Crystal; Space group; Method; Largest atomic moment [μB]; Magnetisation [T]; Size of the spin polarisation at Fermi level [%]; Lead of parallel spins over the best other order [meV per magnetic atom]
MnIr4Zn2Sn; P4/mmm; r2SCAN; 3.88; 0.00; 0.0; -37